First-principles data

formula; space group; system; method; result
D022 VAl3; I4/mmm; +1.6% uniaxial strain along [100], other dimensions held; MACE-MPA-0 (machine-learned potential); lowest ω_opt(Γ) (< 0 if imaginary) 188.9 cm-1
In2GaAl3As6; C222; -; DFT-r2SCAN; "lowest ω_opt(Γ) (< 0 if imaginary) 62.71 cm-1; orientation-averaged phonon thermal conductivity at 300 K 21.23 W m⁻¹ K⁻¹; isotropic average of the lattice thermal conductivity tensor at 300 K in the absence of isotopic disorder 21.33 W m⁻¹ K⁻¹"
Sc₂CaO₄; P2₁/m; -; rigid-ion Morse (force field); lowest ω_opt(Γ) (< 0 if imaginary) 101.1 cm-1
RuGe₂; C2/m; +1% uniaxial strain along [100], other dimensions held; DFT-r2SCAN; lowest ω_opt(Γ) (< 0 if imaginary) 121.7 cm-1